Computed values

1. K₃GeSe₃ (C2/m): r2SCAN meta-GGA volume of the unit cell (Z = 4) 887.8 Å³